Calculated properties

Na3P4 (R-3c, No. 167) was studied in HSE06, where its calculated E_gap equals 2.09 eV.
F on O's site in Ca2TiSnSi2O10 (P-1) (site 2i at 0.27 0.39 0.6, in the growth that favours it most) was studied in r2SCAN with HSE06 band edges (remark: further charges may be stable), where its formation energy at the VBM for charge state +1 equals -2.13 eV, its formation energy at the VBM for charge state 0 equals 1.77 eV and its formation energy at the VBM for charge state -1 equals 7.57 eV.
Al substituting for Mn (site 2 of 2) in α-MnMoO4 (C2/m) (12.5% Al) was studied in PBEsol+U (remark: not the ground state), where its net μ_spin per cell equals 34 μB and its largest local spin magnetic moment μ_spin equals 4.593 μB.
C14H17N5OS2Zn (P-1, No. 2) was studied in r2SCAN+rVV10 shifted to the HSE06 gap, where its threshold energy for direct absorption of 1 per micrometer equals 3.24 eV, its calculated offset of the absorption onset above the band gap equals 0.00 eV, its threshold energy for direct absorption of 10 per micrometer equals 3.35 eV, its coefficient of direct absorption for 589 nm light equals 0.00 per μm and its η_max of an ideal 0.5 μm thick solar cell (direct transitions only) equals 2.4 %.